DFT results

Q: What does the study of adsorption in HSE06+D4 (starting from r²SCAN's structures) give for a (1 1 0)-oriented tetragonal AgScHfSe₂S₂ surface (P4₁22) (slab: large)?
A: The HSE06-D4 adsorption energy of CO is -0.72 eV.